{"formula": "YAg3Se3", "sg": "P-31m", "xc": "r2SCAN meta-GGA", "field gradient Vzz (Ag) [×10²¹ V/m²]": -2.32, "field gradient's asymmetry (Ag)": 0.98, "field gradient Vzz (Y) [×10²¹ V/m²]": 2.32, "field gradient's asymmetry (Y)": 0.00, "field gradient Vzz (Se) [×10²¹ V/m²]": 5.49, "field gradient's asymmetry (Se)": 0.07}
{"formula": "ordered Mg0.5Zn0.5SnAs2", "sg": "I-4", "case": "Pb_Sn (site 1 of 2), 1 out of 10", "xc": "OFR2", "remark": "doubtful: it includes the strain energy of another functional's geometry", "substitution energy [eV]": 0.59}
{"formula": "apatite-type strontium fluorovanadate", "xc": "r2SCAN meta-GGA", "mean phonon frequency (Sr) [cm-1]": 132, "mean phonon frequency (V) [cm-1]": 429, "mean phonon frequency (O) [cm-1]": 416, "mean phonon frequency (F) [cm-1]": 215}
{"formula": "LiInGe2O6", "sg": "C2/c", "xc": "r2SCAN meta-GGA", "hole mass (along [10−1]) [m_e]": 1.4, "hole mass (along b) [m_e]": 4.2, "hole mass (at 23° from the normal to the ab plane) [m_e]": 8.4}
{"formula": "YCuSnS3", "sg": "P21/m", "xc": "PET-OMAD-S (machine-learned potential)", "energy of formation [eV/atom]": -1.12}
{"formula": "tetragonal ZrSiO4(100)/trigonal AgScSe2(10-10) heterostructure", "xc": "r2SCAN+rVV10 with HSE06 band edges", "valence offset (film less substrate) [eV]": -3.86, "conduction offset (film less substrate) [eV]": 1.28}
{"formula": "K2Se3", "sg": "Cmce", "xc": "r2SCAN meta-GGA", "computed least direct gap [eV]": 0.22, "computed band gap with spin-orbit coupling [eV]": 0.17}
{"formula": "IrVO4", "sg": "I4_1md", "xc": "r2SCAN+U", "bulk modulus [GPa]": 276}
{"formula": "TbRuGa3", "sg": "Pm-3m", "xc": "r2SCAN meta-GGA", "electrons per atom (filled shells, Ga 4p)": 2.0, "band centre from the Fermi level (filled shells, Ga 4p) [eV]": -3.18}
{"formula": "B7O2N5F2", "sg": "P2_1/m", "xc": "r2SCAN+rVV10", "net moment [μB/atom]": 0.00}
{"formula": "NaLiU2S5", "sg": "I4/m", "xc": "r2SCAN meta-GGA", "volume [Å³/atom]": 22.2}
{"formula": "CaAl2Te4", "sg": "P4/nbm", "xc": "r2SCAN+rVV10", "nearest neighbours (Al–Te) [Å]": 2.62, "nearest neighbours (Ca–Te) [Å]": 3.41}